Li$_{6}$TlSn$_{8}$Br$_{24}$ in P$\bar{1}$, #2; HSEsol; cell volume 2388 Å³; number of formula units Z 2
Ti2PtZn in P4mm; MACE-MPA-0 (machine-learned potential); cell volume 61.95 Å³; number of atoms in the cell 4; volume per atom 15.49 Å³
Ta$_{2}$FeCoNi$_{4}$ in Cmmm, #65; EAM (force field); cell volume 191.8 Å³; number of atoms in the cell 16
rock-salt LaP in Fm$\bar{3}$m, #225; r2SCAN+D3; cell volume (8 atoms) 220.6 Å³; volume per atom 27.57 Å³
NaPSe$_{2}$ in R$\bar{3}$m, #166; LDA; cell volume (hexagonal axes, Z = 3) 246.4 Å³
CaZrSb in I4/mmm, #139; r²SCAN; cell volume 322.6 Å³; number of formula units Z 4; volume per atom 26.88 Å³
La$_{3}$AgAu in Cmcm, #63; GGA-PBEsol; cell volume (Z = 4) 542.5 Å³
FeMo$_{2}$O$_{4}$ in Ima2, #46; r²SCAN; cell volume 308.8 Å³; number of formula units Z 4; volume per atom 11.03 Å³